compound	symmetry	system	measured	functional	remark	result
tetragonal Sr₄Sb₂O	I4mm	+2% [001] uniaxial strain	-	r2SCAN	-	lowest zone-center optical phonon frequency (negative if imaginary) 68.07 cm⁻¹; mean clamped-ion dielectric constant 7.140; long-wavelength refractive index n∞ averaged over polarisation directions 2.672
Al2AsP	P-4m2	electrons	-	r2SCAN+SOC	-	peak relaxation-time-normalized power factor at room temperature 3.4 ×10¹⁰ W/(m K² s); peak relaxation-time-normalized power factor at 600 K 14 ×10¹⁰ W/(m K² s); peak relaxation-time-normalized power factor at 900 K 30 ×10¹⁰ W/(m K² s)
triclinic MgCo₄P₁₂O₃₆	P1	-	-	r2SCAN+U	-	Co 3d orbital occupancy per atom 6.9; normalized first moment of the occupied Co 3d projected density of states about the VBM -4.26 eV; P 3p orbital occupancy per atom 1.0; normalized first moment of the occupied P 3p projected density of states about the VBM -6.75 eV; O 2p orbital occupancy per atom 4.9; normalized first moment of the occupied O 2p projected density of states about the VBM -4.28 eV
AuCu5Ga2	I4/mmm	-	-	optPBE-vdW	-	electronic DOS in a window of about ±0.4 eV centered on the Fermi energy 0.300 states/eV per atom
SrCaAu3	Cmcm	-	-	r2SCAN	-	reflectance at 450 nm 40 %; reflectance at 550 nm 49 %; reflectance at 633 nm 49 %; reflectance at 650 nm 50 %
BaCa(CO3)2	P321	-	density = 3.62 g/cm³ (paralstonite, X-ray density, X-ray cell)	r2SCAN	-	energy above the ground-state hull 0.0 meV per atom; cohesive energy 6.08 eV per atom; D_calc 3.70 g/cm3
rhombohedral Ga₂Al₃P₂N₃	R3m	-	-	HSE06	-	formation enthalpy -0.57 eV per atom
tetragonal Os₃AlSi₂	P4/mmm	-	-	r2SCAN	-	Os 5d PDOS at EF (states/eV/Os atom) 0.54; Al 3p PDOS at EF (states/eV/Al atom) 0.094; Si 3p PDOS at EF (states/eV/Si atom) 0.082
orthorhombic Ag₅Sb	Amm2	-	-	r2SCAN	-	unscreened free-electron (Drude) plasma energy 6.32 eV; minimum unscreened plasma energy over polarizations 5.86 eV; energy of the lowest plasmon mode 9.37 eV; LSPR quality factor −ε′/ε″ (λ = 633 nm) 1.0; percentage of solar radiation absorbed by an opaque slab 25 %; luminous transmittance T_lum for a 10 nm thin film 29 %
hexagonal Hf₂InN	P6₃/mmc	-	-	r2SCAN	-	unscreened free-electron (Drude) plasma energy 4.11 eV; minimum unscreened plasma energy over polarizations 3.86 eV; energy of the lowest plasmon mode 14.35 eV; percentage of solar radiation absorbed by an opaque slab 45 %; luminous transmittance T_lum for a 10 nm thin film 19 %; spectral width of the indefinite-permittivity range 0.00 eV
monoclinic Na₃Ag₂AuC₆	C2/m	-	-	LDA	-	calculated bandgap 0.51 eV
CoGa₃ on top of diamond(110)	-	-	-	r2SCAN with HSE06 band edges	this method failed its lab check	n-type barrier height 4.19 eV; p-type barrier height 1.11 eV
orthorhombic VMoC	Pca2₁	-	-	r2SCAN	-	formation enthalpy -0.38 eV per atom
amorphous In92Si8 oxide	-	-	-	r2SCAN+rVV10	a learned potential made the glass; this method failed its lab check; its conductivities tend to be low	thermal conductivity at 100 K from Allen-Feldman theory 0.424 W/m·K; thermal conductivity at 150 K from Allen-Feldman theory 0.551 W/m·K; thermal conductivity at 200 K from Allen-Feldman theory 0.637 W/m·K; thermal conductivity at 250 K from Allen-Feldman theory 0.695 W/m·K; thermal conductivity at 400 K from Allen-Feldman theory 0.782 W/m·K; thermal conductivity at 500 K from Allen-Feldman theory 0.808 W/m·K
famatinite-type Cu₃SbSe₄	-	absolute temperature 300 K	-	r2SCAN	-	frequency below which phonons contribute 50% of κL 33 cm⁻¹; frequency below which phonons contribute 90% of κL 82 cm⁻¹
half-Heusler YNiSb(100)/cubic CsH(100) junction	-	-	-	r2SCAN+rVV10 with HSE06 band edges	-	valence band step from the substrate to the film 3.19 eV; conduction band step from the substrate to the film 0.370 eV